Simulation summary

r2SCAN gives Mg2Pt5Au [Pbam] a n(Pt 5d) per atom summed over filled states of 9.1, a barycentre of the filled part of the Pt 5d band referenced to the Fermi energy of -3.08 eV, a n(Au 5d) per atom summed over filled states of 9.7 and a barycentre of the filled part of the Au 5d band referenced to the Fermi energy of -4.74 eV. r2SCAN gives hexagonal calcium nickel arsenide CaNiAs [P6_3/mmc] a spectral width of the hyperbolic regime of 0.34 eV and an avg. Im ε_inter for λ from 800 to 2500 nm of 14. PBEsol gives rhombohedral silver indium sulfide [R3m] a mean density of states in a window of roughly ±0.2 eV centred on EF of 0.172 states/eV per atom and a Fermi velocity averaged over the Fermi surface of 2.753 10⁵ m/s. r²SCAN+rVV10 predicts that a film of TaN(10-10) [P-6m2] on MgO(100) [Fm-3m], fit 2 (remark: this method failed a lab check: work of separation) has an ideal work of separation (W_sep) of 0.484 J/m². r2SCAN gives orthorhombic zirconium nickel oxide Zr3NiO [Cmcm] a reflectivity (450 nm) of 47 %, a reflectivity (550 nm) of 52 %, a reflectivity (633 nm) of 57 % and a reflectivity (650 nm) of 57 %. r2SCAN gives YAgAu4Al2 [R-3m] an Y 4d partial density of states at the Fermi level per eV per Y atom of 0.63, an Ag 4d partial density of states at the Fermi level per eV per Ag atom of 0.049, an Au 5d partial density of states at the Fermi level per eV per Au atom of 0.080 and an Al 3p partial density of states at the Fermi level per eV per Al atom of 0.44. r2SCAN predicts that monoclinic barium manganese tantalum nitride BaMnTaN3 [P2_1/c] has a calculated density of 7.03 g cm⁻³, a decomposition energy (negative if stable) of -9 meV atom⁻¹ and a cohesion energy of 5.72 eV atom⁻¹. r²SCAN+rVV10 gives La4BiSbN [Cmcm] a N 2p partial density of states at the Fermi level per eV per N atom of 0.087. r2SCAN gives trigonal intermetallic Ni2AgIn2 [P-3m1] a mean density of states in a window of roughly ±0.2 eV centred on EF of 0.499 states/eV per atom. PBEsol predicts that rhombohedral Ra4AsP3H4 [R3m] has an atomic volume of 26.2 Å^3/atom. r²SCAN+U gives rhombohedral sodium iron indium oxide Na4FeIn3O8 [R-3m] an ab-plane effective electron mass of 0.65 m_0 and an electron m* (∥ c) of 1.3 m_0. r2SCAN predicts that tetragonal barium cerium niobium nitride Ba2CeNbN4 [P4/nmm] has a shear modulus of 38 GPa and a modulus of elasticity in tension of 100 GPa.